First-principles data

formula	space group	theory	remark	result
intermetallic FePb4	P4/mcc	HSE03	doubtful	unit cell volume 275.6 Å³; number of formula units Z 2
gallium aluminum telluride (GaAlTe2)	P3m1	PET-MAD-S 1.6+D3(BJ) (machine-learned potential)	-	unit cell volume 489.4 Å³; number of formula units Z 4; volume per atom 30.59 Å³
intermetallic Hf4Nb4Mo	I4/mmm	PET-OMat-S (machine-learned potential)	-	unit cell volume 354.8 Å³; number of atoms in the cell 18
MgSrSbH	P3m1	HSE06 hybrid DFT	-	unit cell volume 93.76 Å³; number of atoms in the cell 4; volume per atom 23.44 Å³
Pb4TeS2Se	Pmmm	SevenNet-0 (machine-learned potential)	-	unit cell volume 239.7 Å³; number of atoms in the cell 8
MgZnSiAl2	I4mm	r2SCAN+SOC	-	unit cell volume 176.2 Å³; number of formula units Z 2
intermetallic Mg2CdPd3Zn2	Immm	GGA-PBEsol	-	unit cell volume (16 atoms) 245.6 Å³
Cu2Al2S3O	Pm	r2SCAN meta-GGA	-	unit cell volume 121.1 Å³; number of formula units Z 1
hafnium zirconium chromium nitride (HfZr2Cr2N5)	C2/m	r2SCAN meta-GGA	-	unit cell volume (Z = 2) 219.5 Å³
AlGaScFeN4	Cm	r2SCAN meta-GGA	-	unit cell volume 718.7 Å³; number of formula units Z 8
indium nitride (InN)	-	r2SCAN meta-GGA	-	unit cell volume 62.56 Å³; number of atoms in the cell 4; volume per atom 15.64 Å³
NbRu5Al4	P4/mmm	SevenNet-l3i5 (machine-learned potential)	-	unit cell volume (10 atoms) 141.8 Å³
barium zinc antimonide (BaZn2Sb)	P4mm	r2SCAN meta-GGA	-	unit cell volume 116.6 Å³; number of atoms in the cell 4
silver copper oxide (AgCuO2)	R-3m	r2SCAN+U	-	unit cell volume (hexagonal axes, 12 atoms) 140.5 Å³; volume per atom 11.71 Å³
copper magnesium tin sulfide (Cu2MgSnS4)	I-4	r2SCAN+rVV10	-	unit cell volume 325.6 Å³; number of formula units Z 2
intermetallic Ti3Co2Ga3	P-62m	r2SCAN meta-GGA	-	unit cell volume (Z = 1) 114.2 Å³
holmium scandium osmium boride (Ho2ScOsB8)	Pmc21	r2SCAN meta-GGA	-	unit cell volume (Z = 2) 254.2 Å³; volume per atom 10.59 Å³
titanium nitride (Ti5N4)	I4/m	r2SCAN meta-GGA	-	unit cell volume (18 atoms) 189.8 Å³
MgBr2	P-3m1	OFR2	-	unit cell volume (Z = 1) 79.11 Å³
intermetallic AlV	P-6m2	PET-OMAD-S (machine-learned potential)	-	unit cell volume (Z = 1) 28.11 Å³
TaVO5	P2/c	r2SCAN+U+rVV10	-	unit cell volume 308.8 Å³; number of atoms in the cell 28; volume per atom 11.03 Å³
intermetallic Ag3Hg3Sn2	Pmm2	GGA-PBE	-	unit cell volume (Z = 1) 175.3 Å³
S2I	C2/m	rev-vdW-DF2	-	unit cell volume 322.1 Å³; number of formula units Z 4
LiZr2N3	P-3m1	HSE06 hybrid DFT	-	unit cell volume 70.44 Å³; number of formula units Z 1
NbV3C2N2	Pmm2	PET-OMat-S (machine-learned potential)	-	unit cell volume (8 atoms) 76.41 Å³
intermetallic FrPbBi	Imm2	GGA-PBEsol	-	unit cell volume (12 atoms) 492.0 Å³
TaWN2	Cmc21	GGA-PBEsol	-	unit cell volume 165.8 Å³; number of atoms in the cell 16
Mo3ZrC2N2	P-3m1	PET-OMAD-S (machine-learned potential)	-	unit cell volume 85.37 Å³; number of atoms in the cell 8
B5N2P2As	R3m	GGA-PBEsol	-	unit cell volume (hexagonal axes) 289.7 Å³; number of atoms in the cell 30
intermetallic CuFePb	P4/nmm	PET-OMat-S (machine-learned potential)	-	unit cell volume (Z = 2) 103.3 Å³
magnesium cadmium zinc telluride (MgCdZnTe3)	Imm2	HSE06 hybrid DFT	-	unit cell volume (Z = 2) 391.7 Å³; volume per atom 32.64 Å³
bismuth vanadium oxide (BiV5O10)	P1	r2SCAN+U	-	unit cell volume 730.9 Å³; number of formula units Z 4